Calculated properties

HSE06 gives AlLa₃Mg₃Zn₂ (P-62m, no. 189) a unit cell volume of 234.5 Å³, a number of atoms in the cell of 9 and a volume per atom of 26.06 Å³. HSE06 predicts that Ag2ZnSnS4 (I-42m) has a unit cell volume (Z = 2) of 370.9 Å³. HSE06 predicts that Mg4Zr4NiPd7 (Cm) has a unit cell volume of 561.4 Å³, a number of atoms in the cell of 32 and a volume per atom of 17.54 Å³. SOGGA gives Ca₄HgPd₄Zn (C2/m, no. 12) a unit cell volume of 424.4 Å³, a number of formula units Z of 2 and a volume per atom of 21.22 Å³. PET-OMat-S (machine-learned potential) gives TiNb3Co7Pt (R3m) a conventional cell volume (hexagonal axes, Z = 3) of 472.1 Å³. PET-MAD-S 1.6 (machine-learned potential) predicts that AlGaGe₂Nb₇Ta (P1, no. 1) has a volume of the conventional unit cell of 204.5 Å³ and a number of formula units Z of 1. r²SCAN predicts that NaCl-type HoSb has a volume of the unit cell (8 atoms) of 238.3 Å³. r2SCAN+rVV10 gives Cl₆K₂Mo (I4/mmm, no. 139) a cell volume V (18 atoms) of 463.3 Å³. HISS gives Fe₂GeSiY (I4mm, no. 107) (remark: doubtful: it relaxed to a cell whose proportions differ from the given one's by over 8%) a volume of the unit cell (10 atoms) of 166.3 Å³. HISS predicts that ordered In₀.₅Ga₀.₂₅Al₀.₂₅Sb₀.₇₅As₀.₂₅ (P1, no. 1) has a unit cell volume of 237.3 Å³, a number of atoms in the cell of 8 and a volume per atom of 29.66 Å³. r2SCAN+U predicts that CsF₆InMn (F-43m, no. 216) has a unit cell volume of 614.2 Å³ and a number of formula units Z of 4. r²SCAN predicts that CdGa₄O₈Zn (C2/m, no. 12) has a unit cell volume of 302.9 Å³, a number of formula units Z of 2 and a volume per atom of 10.82 Å³. GGA-PBEsol gives HfLuZr₂ (Cmmm, no. 65) a volume of the unit cell (8 atoms) of 183.5 Å³ and a volume per atom of 22.94 Å³. Hartree-Fock gives Al₂As₃In₂N (P3m1, no. 156) a cell volume of 182.2 Å³ and a number of formula units Z of 1. r2SCAN+rVV10 predicts that Al2SeS2 (Cc) has a unit cell volume (Z = 4) of 448.2 Å³. PET-MAD-S 1.6 (machine-learned potential) predicts that Al₂As₃Ga₂Sb (Fmm2, no. 42) has a cell volume of 778.9 Å³ and a number of formula units Z of 4. PET-OMat-S (machine-learned potential) gives ordered MgSn₀.₅Si₀.₅N₂ (Aem2, no. 39) a cell volume V (32 atoms) of 402.2 Å³. GGA-PBE gives CsSe₃YZn (Cmcm, no. 63) a unit cell volume (Z = 4) of 750.0 Å³. r²SCAN gives B₂HfTlZr (P-3m1, no. 164) a conventional cell volume of 154.2 Å³ and a number of atoms in the cell of 10. GGA-PBEsol gives Mg2SiO4 (Pbam) a cell volume V of 123.7 Å³ and a number of formula units Z of 2. r2SCAN+rVV10 gives AsAuC (P2/m, no. 10) a cell volume V of 1171 Å³ and a number of atoms in the cell of 72. PW91 gives HgMnSe₂ (R3m, no. 160) a volume of the conventional unit cell (hexagonal axes, Z = 3) of 336.4 Å³. r²SCAN gives AsCrSeZn (P3m1, no. 156) a cell volume V (Z = 1) of 79.36 Å³ and a volume per atom of 19.84 Å³. r²SCAN predicts that Ag₂Cu₃Sn (Amm2, no. 38) has a unit cell volume (12 atoms) of 183.3 Å³ and a volume per atom of 15.27 Å³. PET-OMat-S+D3(BJ) (machine-learned potential) predicts that C14H10Br4FeS9 (P-1) has a unit cell volume (Z = 2) of 1198 Å³ and a volume per atom of 15.76 Å³. GGA-PBE gives Hf₂O₁₆PbSi₄Sn (Imm2, no. 44) a cell volume of 501.6 Å³, a number of atoms in the cell of 48 and a volume per atom of 10.45 Å³. r2SCAN+rVV10 gives AsIrSr (Pnma, no. 62) a volume of the unit cell (12 atoms) of 284.3 Å³. r²SCAN gives ZnGa2S4 (I-42m) a unit cell volume (Z = 2) of 291.2 Å³. MACE-MPA-0 (machine-learned potential) predicts that Fe₂Pd (I4/mmm, no. 139) has a cell volume V (6 atoms) of 80.62 Å³. r2SCAN+rVV10 gives NaSbSe₂ (C2/c, no. 15) a unit cell volume of 422.7 Å³ and a number of formula units Z of 4. PET-OMat-S (machine-learned potential) predicts that HfO₈V₃ (P2/m, no. 10) has a unit cell volume of 131.1 Å³ and a number of formula units Z of 1. GGA-PBEsol gives Cd₃SSeTe₂Zn (Cm, no. 8) a cell volume V of 455.7 Å³, a number of formula units Z of 2 and a volume per atom of 28.48 Å³.